Task: estimate the WC result for AuCuSb2O2Se2 in P-4m2, No. 115 (remark: doubtful: it includes the strain energy of another functional's geometry).
Answer: enthalpy of formation -0.53 eV atom⁻¹

Q: What does r²SCAN give for dimanganese boride (Mn2B) in I4/mcm, No. 140?
A: The density of states N(E) averaged over approximately EF ± 0.4 eV is 0.923 states/eV per atom.